DFT results

* Y3AgGa2 in P-3m1: DFT-r2SCAN elastic shear modulus 32.2 GPa, Young's modulus (Y) 84.0 GPa, Poisson's ratio ν 0.31, crystal density 6.12 g/cc, bulk modulus of elasticity 71.9 GPa, universal anisotropy factor A_U 1.0
* InZrSc2O in P4/mmm: DFT-r2SCAN mean Sc Bader volume 12.4 Å³, mean Zr Bader volume 18.3 Å³, mean In Bader volume 33.9 Å³, mean O Bader volume 11.5 Å³
* NbW2Ge2Si4 in Fmm2, -2.25% uniaxial strain along [010]: DFT-r2SCAN distance from silicon to the furthest atom in its first coordination sphere 2.705 Å, mean transverse strain ε_trans 0.446 %
* Cs2Au2TiTe4 in C222: r2SCAN+rVV10 shifted to the HSE06 gap refractive index extrapolated to infinite wavelength 2.78, electronic dielectric constant 7.71, n(589 nm) 3.81, zero-frequency electronic birefringence Δn(0) 0.138, birefringence at a wavelength of 589 nm 0.348, direct-transition absorption onset at α = 1 × 10⁴ cm⁻¹ 1.92 eV
* RbSb4F13 in I4/m, electrons as charge carriers: r2SCAN with spin–orbit coupling absolute Seebeck coefficient S(T = 900 K) at doping level N = 1e+18 cm⁻³ -748 μV K⁻¹, absolute Seebeck coefficient S(T = 900 K) at doping level N = 1e+19 cm⁻³ -550 μV K⁻¹, absolute Seebeck coefficient S(T = 900 K) at doping level N = 1e+20 cm⁻³ -352 μV K⁻¹, absolute Seebeck coefficient S(T = 900 K) at doping level N = 1e+21 cm⁻³ -159 μV K⁻¹
* InTiIrO6 in P42nm: DFT-r2SCAN pressure derivative of the band gap -3.0 meV/GPa, theoretical band-gap deformation potential dE_g/d ln V 0.67 eV, theoretical dE_g^dir/d ln V 0.17 eV, volume dependence of the magnetic moment, ∂ln m/∂ln V 0.21, bulk modulus of elasticity 223 GPa
* Zr2In2MnS6 in C2/m: DFT-r2SCAN elastic shear modulus 22.6 GPa, Young's modulus (Y) 56.6 GPa, Poisson's ratio ν 0.25, crystal density 4.12 g/cc, bulk modulus of elasticity 37.2 GPa, universal anisotropy factor A_U 0.65
* Al2F3 in C2/m: DFT-r2SCAN enthalpy of formation -2.69 eV atom⁻¹
* Rh9La3P2 in P-3m1: DFT-r2SCAN first-neighbor distance r(Rh–P) 2.22 Å, first-neighbor distance r(La–Rh) 3.02 Å
* IrRuLaP2 in I-4m2: DFT-r2SCAN reflectivity at 450 nm 43 %, reflectivity at 550 nm 45 %, reflectivity at 633 nm 46 %, reflectivity at 650 nm 46 %
* Al2AgCa2 in C2/m: DFT-r2SCAN stiffness coefficient c11 69.0 GPa, stiffness coefficient c12 36.6 GPa, stiffness coefficient c13 36.9 GPa, stiffness coefficient c22 79.1 GPa, stiffness coefficient c23 31.7 GPa, stiffness coefficient c33 74.3 GPa
* magnesium germanium diphosphide (MgGeP2) in P-4m2: DFT-r2SCAN electron effective mass m* 0.20 mₑ